Computed values

Q: What does a learned potential, on a structure that the potential relaxed and DFT didn't give for NiLiN in P2_1/c, #14?
A: The volume by a learned potential, on a structure that it relaxed and DFT didn't is 10.45 Å³ per atom, the formation energy by a learned potential, on a structure that it relaxed and DFT didn't is -0.170 eV per atom and the energy above rivals by a learned potential, on a structure that it relaxed and DFT didn't is 101 meV per atom.

Task: estimate the r²SCAN result for Nb4Eu5SbO20 in I4_1/a, #88.
Answer: formation energy -2.98 eV per atom